| Crystal | Symmetry | Theory | Result |
|---|---|---|---|
| Mg2La2Au2Si3Ge | C2 | PET-MAD-S 1.6 (machine-learned potential) | shear modulus (Hill average) 46.07 GPa; Young's modulus (Hill average) 116.4 GPa; Poisson's ratio (Hill average) 0.263; longitudinal speed of sound in a polycrystal 4.470 km/s; transverse speed of sound in a polycrystal 2.534 km/s; elastic Debye temperature 307.5 K |
| MnPt7Sb2 | I4/mmm | DFT-r2SCAN | states at the Fermi level per eV per atom of its element (Mn 3d) 0.26; states at the Fermi level per eV per atom of its element (Pt 5d) 0.36; states at the Fermi level per eV per atom of its element (Sb 5s) 0.062; states at the Fermi level per eV per atom of its element (Sb 5p) 0.36 |